Simulation summary

monoclinic Ag3 In1 Sn1 Zn3 [Pm] / SevenNet-0 (machine-learned potential) / unit-cell volume: 155.9 Å³ / number of atoms in the cell: 8 / volume per atom: 19.49 Å³